Computed values

With r²SCAN+U shifted to the HSE06 gap, we obtain for manganese scandium titanium oxide (MnSc2TiO6) (space group P21/c) a n(589 nm) nearly ⊥ ab of 2.22, a refractive index at 589 nm for light polarized at 8° to a of 2.35 and a nb(589 nm) of 2.38.

With LDA, we obtain for Ga2Al3P2As3 (space group R3m) a hole effective mass (harmonic mean over directions) of 0.213 m_e.

Calculations on Na2BaSiS4 (space group I-42m) with r2SCAN yield an E_form of -1.53 eV/atom.

Calculations on Ba3Ga2Sb4 (space group C2/m) with r²SCAN+rVV10 yield a N(EF) of 0.15 per eV per atom.

With WC, we obtain for Ag_Fe in L21 Co2FeAl (site fraction 1/8) a density of states within about 0.4 eV of the Fermi energy of 0.526 states/eV per atom, a spin polarization near the Fermi level of -10.93 %, a total spin magnetic moment of the cell of 35.67 μB and a maximum local spin moment of 2.750 μB.

With r2SCAN, we obtain for K2ZnGeCl6 (space group R3) (remark: without LO-TO splitting) a highest-frequency Γ mode without LO–TO splitting of 347 cm⁻¹.

With r²SCAN+rVV10 shifted to the HSE06 gap, we obtain for potassium thallium plutonium chloride (KTlPu2Cl8) (space group P2/m) a principal index of refraction at λ = 589 nm with vibration direction 36° from c of 1.84, a nb(589 nm) of 1.85 and a refractive index at 589 nm for light polarized at 37° to a of 1.85.

Calculations on TmAgSe2 (space group P212121) (at 300 K) with r2SCAN yield a median mean free path Λ of thermal energy carriers of 27 nm, a median speed of heat-carrying phonons of 1.6 km s⁻¹ and a median lifetime of heat-carrying phonons of 17 ps.

With r2SCAN, we obtain for Pb3(SeO3)2I2 (space group C2/c) a Froehlich coupling parameter of the electron polaron of 2.56, an electron polaron binding energy of 65 meV, an electron polaron effective mass of 0.66 m_e and an effective longitudinal optical phonon frequency of 25 meV.

With r2SCAN, we obtain for LaCu2Zn (space group P63/mmc) an average atomic basin volume of lanthanum from Bader analysis of 24.4 Å3, an average atomic basin volume of copper from Bader analysis of 17.5 Å3 and an average atomic basin volume of zinc from Bader analysis of 17.8 Å3.

With r2SCAN, we obtain for sodium thulium bismuth sulfide (Na3TmBi2S6) (space group C2/m) (remark: 4f levels left out) an E above hull of 2 meV per atom, a mass per unit volume of 5.05 g/cm³ and an E_form (SOC) of -1.251 eV/atom.

With r²SCAN+rVV10 with HSE06 band edges, we obtain for H_i in copper tantalum telluride (Cu3TaTe4) (space group P-43m) a zero-phonon line for hole capture in charge state -1 of 0.90 eV, a reorganization energy for hole capture by the q = -1 defect of 0.14 eV, an average phonon energy for hole capture in charge state -1 of 17 meV, a lower limit of the Huang-Rhys parameter for hole capture at q = -1 of 8.3, a crossing-point barrier for nonradiative multiphonon hole capture by the center in charge state -1 of 1.07 eV and an emission peak energy for radiative hole capture in charge state -1 of 0.76 eV.

With r2SCAN, we obtain for erbium cobalt phosphide (ErCo3P2) (space group Pmmn) an average volume per atom of 12.7 Å³/atom.

Calculations on holes in Y4C7 (space group P21/c) with r²SCAN with spin–orbit coupling (remark: The undoped crystal's own electrons and holes change the coefficient by 10 μV/K or more up to 10¹⁹ per cm³ at 300 K, up to 10²⁰ at 600 K and up to 10²⁰ at 900 K, and the second set's often at heavier doping and lower temperature too. Those values, of which some even have their sign reversed, hang on the gap, and on giving electrons and holes the same relaxation time. r2SCAN usually makes a gap too narrow. HSE06 gives these bands a gap of 0.33 eV) yield a Seebeck coefficient S at T = 300 K and doping concentration 1e+18 cm⁻³ of -28 uV/K, a Seebeck coefficient S at T = 300 K and doping concentration 1e+19 cm⁻³ of 146 uV/K, a Seebeck coefficient S at T = 300 K and doping concentration 1e+20 cm⁻³ of 81 uV/K and a Seebeck coefficient S at T = 300 K and doping concentration 1e+21 cm⁻³ of 37 uV/K.

With WC, we obtain for GeAlGaO4 (space group Cc) (remark: doubtful: it includes the strain energy of another functional's geometry) an E_form of -1.98 eV/atom.

Calculations on electrons as charge carriers in Ba2MgAsP (space group Cmc21) with HSE06 with spin–orbit coupling yield a Seebeck coefficient S at T = 900 K and doping concentration 1e+18 cm⁻³ of -572 uV/K, a Seebeck coefficient S at T = 900 K and doping concentration 1e+19 cm⁻³ of -375 uV/K, a Seebeck coefficient S at T = 900 K and doping concentration 1e+20 cm⁻³ of -197 uV/K and a Seebeck coefficient S at T = 900 K and doping concentration 1e+21 cm⁻³ of -92 uV/K.

With r²SCAN with spin–orbit coupling, we obtain for RbZrS2F (space group P21/m) a hole-band spin splitting of 0.00 meV, a valence-band spin-splitting strength αv of 0.00 eV Å, a conduction-band spin splitting Δc of 0.00 meV and a CB spin-splitting coefficient α of 0.00 eV Å.

Calculations on zinc indium aluminum selenide (ZnInAlSe4) (space group I-4) with r2SCAN yield a modulus of rigidity of 22 GPa and an E of 56 GPa.

Calculations on LaNi3PtIn6 intermetallic (space group Amm2) with PBEsol yield a density of states within about 0.4 eV of the Fermi energy of 0.453 states/eV per atom.

Calculations on Cs3As2Br6Cl3 (space group P-3m1) with r²SCAN+rVV10 shifted to the HSE06 gap yield an ordinary refractive index at 589 nm of 2.33 and a c-axis refractive index at 589 nm of 2.32.

Calculations on the interface between Pt (111) and BeO (10−10) with r²SCAN+rVV10 with HSE06 band edges yield a Schottky barrier Φn of 6.11 eV.

Calculations on the (010) surface of MgCdTe2 (space group Pmn21) (ending in CdTe over CdTe, from the bulk band edges) with HSE06 yield a valence band maximum below the vacuum level of 5.99 eV.

Calculations on YVPt2Sn2 (space group Pmn21) with r2SCAN yield a C44 of 54.5 GPa, a C55 of 55.9 GPa and a C66 of 43.1 GPa.

With HSE06, we obtain for a randomly substituted solid solution of Cu3AsS3Se (space group I-42m) a theoretical min. direct gap of 0.60 eV.